Calculated properties

PET-MAD-S 1.6 (machine-learned potential) predicts that Hg₃Mg₃Se₄Te₂ (space group P3m1, trigonal) (at 1 GPa) has a volume of 29 Å³ per atom.

PET-OMAD-S (machine-learned potential) gives W2MoSi6 (space group Fmmm) a bulk modulus of 211 GPa.

DFT (r2SCAN) predicts that a-WCuAl (atomic ratio W:Cu:Al = 59:29:12) (remark: a learned potential made the glass; some cells are partly ordered) has a harmonic heat capacity (500 K) of 0.187 J/(g K) and a harmonic heat capacity (600 K) of 0.189 J/(g K).

r²SCAN+U gives a (001) slab of bonaccordite (Ni₂FeO₅B) (top layer a half-occupied layer of Ni₃O₄, then NiFe₂O₆B₂) a filled surface states above valence top of 0.20 eV and a tensile surface stress averaged over directions of 0.4 N/m.

DFT (r2SCAN) gives ScIn2F5 (space group C2/c) an energy above hull of 55 meV/atom, a cohesive energy of 4.66 eV/atom and a density of 4.21 g/cm³.

r²SCAN+U predicts that MoLiO₂ (space group R3̄m, rhombohedral) has a magnetisation of 0.00 T and a lead of parallel spins over the best other order of -228 meV per magnetic atom.

DFT (PBEsol) gives the (110) surface of V2WFe (space group Fm-3m) (10.4 Å film) a density of states within about 0.2 eV of the Fermi level of 0.852 states/eV per atom, a spin polarisation near the Fermi level of -3.34 % and a largest spin moment on one atom of 1.408 μB.

PBE+U predicts that NiKSO₄ (space group C2/m, monoclinic) has a lattice constant a of 9.223 Å, a lattice constant b of 5.334 Å, a lattice constant c of 8.648 Å and a β of the conventional cell of 90.10 °.

r²SCAN+rVV10 gives C₁₅H₁₉NO₂S (space group P1̄, triclinic) a volume of 8 Å³ per atom.

DFT (PBEsol) predicts that Al₂Ga₃N₄P (space group R3m, rhombohedral) (at 3 GPa) has a volume of 12 Å³ per atom.

DFT (r2SCAN) predicts that Au₂PbF₈ (space group I422, tetragonal) has an energy above hull of 0.0 meV/atom, a cohesive energy of 3.14 eV/atom, a density of 6.76 g/cm³ and a formation energy with spin-orbit coupling of -1.605 eV/atom.

r²SCAN+rVV10 gives amorphous In31Sn27Ga23Zn19 oxide (remark: a learned potential made the glass) a harmonic heat capacity (100 K) of 0.178 J/(g K), a harmonic heat capacity (150 K) of 0.260 J/(g K), a harmonic heat capacity (200 K) of 0.323 J/(g K), a harmonic heat capacity (250 K) of 0.371 J/(g K), a harmonic heat capacity (300 K) of 0.405 J/(g K) and a harmonic heat capacity (400 K) of 0.448 J/(g K).

r²SCAN+rVV10 gives a (111̄) slab of YSb₁₅Br₄₈ (space group Cm, monoclinic) a surface energy of 0.2 J/m².

r²SCAN+rVV10 predicts that RbSbCl₂F₂ (space group P2/c, monoclinic) has a nearest neighbours (Sb–F) of 1.95 Å, a nearest neighbours (Sb–Cl) of 2.62 Å and a nearest neighbours (Rb–F) of 2.98 Å.

DFT (r2SCAN) gives InCa₃ (space group P6₃/mmc, hexagonal) a shear modulus of 16.6 GPa, a Young's modulus of 41.5 GPa, a Poisson ratio of 0.25, a density of 2.86 g/cm³, a hydrostatic bulk modulus of 27.6 GPa and a universal anisotropy index of 0.85.

r²SCAN with HSE06 band edges gives Hᵢ in Al₂CS (space group P4̄m2, tetragonal) (growth conditions giving the lowest defect formation energy) a formation energy with Fermi level at valence band top (charge +1) of -0.54 eV and a formation energy with Fermi level at valence band top (charge 0) of 0.61 eV.

r²SCAN+rVV10 gives YNaCsCl₅ (space group C2/c, monoclinic) a hole mass (along b) of 4.0 m_e and a hole mass (at 2° from a) of 4.1 m_e.

hybrid DFT (HSE06) predicts that FeTlF₃ (space group Cmmm, orthorhombic) has a theoretical least direct gap of 3.07 eV and a theoretical band gap with spin-orbit coupling of 2.87 eV.

DFT (r2SCAN) predicts that SnGa₃Pd₄Ca₂ (space group P4̄m2, tetragonal) has a width of hyperbolic range of 0.00 eV and a mean interband ε2 from 800 to 2500 nm of 41.

r²SCAN+rVV10 gives the (0001) surface of Mn3Cr2Te8 (space group P-3m1) (ending in half a plane of Cr over 3 Te) a tensile surface stress averaged over directions of 0.5 N/m.

PET-MAD-S 1.6+D3(BJ) (machine-learned potential) gives ZnSnSb2 (space group I-42d) (-1% uniaxial strain along [110]) a lowest optical phonon at the zone centre (negative if imaginary) of 55.46 cm⁻¹.

DFT (r2SCAN) predicts that TiLaAsO₂ (space group Cmcm, orthorhombic) has a nearest neighbours (Ti–O) of 1.89 Å, a nearest neighbours (La–O) of 2.50 Å and a nearest neighbours (Ti–As) of 2.65 Å.

DFT (r2SCAN) gives Zn₂Au₂LaCa (space group P3̄m1, trigonal) a quadrupole coupling size (La) of 28.6 MHz, a highest NQR line (La) of 6.12 MHz, a field gradient Vzz (Zn) of 9.78 ×10²¹ V/m², a field gradient's asymmetry (Zn) of 0.00, a quadrupole coupling size (Zn) of 28.8 MHz and a highest NQR line (Zn) of 8.65 MHz.

hybrid DFT (HSE06) gives AuPdBi₂O₆ (space group P2₁/c, monoclinic) a sizes of the largest moments within atomic spheres (Pd) of 0.54 μB and a sizes of the largest moments within atomic spheres (O) of 0.11 μB.

hybrid DFT (HSE06) predicts that V7Cr (space group I4/mmm) (-1.5% biaxial strain in the (001) plane) has a volume of 13 Å³ per atom.

DFT (r2SCAN) gives LaTiAs2 (space group R-3m) a unscreened plasma energy of free electrons of 2.46 eV, a least unscreened plasma energy over polarisations of 2.36 eV, a lowest plasmon of 15.97 eV, a sunlight absorbed by an opaque piece of 55 %, a daylight through a 10 nm film of 29 % and a width of hyperbolic range of 0.00 eV.

HSE06 with spin–orbit coupling gives conduction-band electrons in Al₃Ru₄B₂ (space group P4/mmm, tetragonal) a Seebeck coefficient at 900 K (doping 1e+18 per cm³) of 2 μV/K, a Seebeck coefficient at 900 K (doping 1e+19 per cm³) of 2 μV/K, a Seebeck coefficient at 900 K (doping 1e+20 per cm³) of 2 μV/K and a Seebeck coefficient at 900 K (doping 1e+21 per cm³) of 2 μV/K.

DFT (r2SCAN) predicts that AlZr₄C₂Sb (space group P6̄m2, hexagonal) has a formation energy of -0.8 eV per atom.

DFT (r2SCAN) gives Pt₅NiCo₆ (space group Immm, orthorhombic) a field gradient Vzz (Ni) of -1.04 ×10²¹ V/m², a field gradient's asymmetry (Ni) of 0.87, a quadrupole coupling size (Ni) of 4.06 MHz and a highest NQR line (Ni) of 2.27 MHz.

hybrid DFT (HSE06) predicts that CuAgCs₂Br₄Cl₂ (space group I4/mmm, tetragonal) has a theoretical band gap of 0.3 eV.

DFT (PBEsol) predicts that SnCaNa₂STe₃ (space group Cm, monoclinic) (+2% (100) biaxial strain) has an energy relative to the unstrained cell of 1.932 meV/atom and a mean in-plane stress, positive in tension of 0.432 GPa.

DFT (r2SCAN) gives Ga₂MnZr₂ (space group P4/mbm, tetragonal) a volume of 18 Å³ per atom.